Simulation summary

crystal, symmetry, functional, remark, E_f [eV atom⁻¹]
In4SrBa4RaNOF25, "Pm, No. 6", DFT-r2SCAN, -, -3.28
Hg2ZnMgSeTe3, "Pmm2, No. 25", DFT-PBEsol, -, -0.38
EuMgAl3, I-4m2, DFT-HSE06, -, -0.26
Al4InP2As3, "I-4m2, No. 119", DFT-r2SCAN, -, -0.61
PtIr2Mn, "P4/mmm, No. 123", DFT-r2SCAN, -, -0.28
Ga3AgSr, "I4mm, No. 107", r²SCAN-L, doubtful: it includes the strain energy of another functional's geometry, -0.37
Hf3Si4C7, "R3m, No. 160", AM05, doubtful: it includes the strain energy of another functional's geometry, -0.05
NiAg7, "C2/m, No. 12", DFT-PBEsol, -, 0.08
Cd3MgTe4, "Amm2, No. 38", HSEsol, -, -0.66
SnZn2SiP4, "I-4, No. 82", PET-MAD-S 1.6 (machine-learned potential), -, -0.33
Y3CuO, P4/mbm, AM05, doubtful: it includes the strain energy of another functional's geometry, -1.19
Ga2HgO4, "Pnma, No. 62", DFT-r2SCAN, -, -1.57
IrLuRa2O6, "Fm-3m, No. 225", DFT-r2SCAN, -, -2.55
YZrZn4, Pmmm, DFT-r2SCAN, -, -0.37
Co4Y2Ge3P, "P4mm, No. 99", DFT-r2SCAN, -, -0.68
K2RbCs3Cl6, "C2/m, No. 12", r²SCAN+rVV10, -, -2.28